First-principles data

| compound | method | remark | result |
|---|---|---|---|
| SiO₂(amorphous)/HfO₂(largely crystalline) with a layer of PoO_x | r2SCAN meta-GGA | a learned potential made the glass | added thickness 3.135 Å |
| amorphous SiO₂–HfO₂ dielectric stack incorporating a layer of B–Ta–O with cation fractions of 75% B and 25% Ta | r2SCAN meta-GGA | a learned potential made the glass | added thickness 2.51 Å; energy per cation from its crystalline oxide 0.128 eV |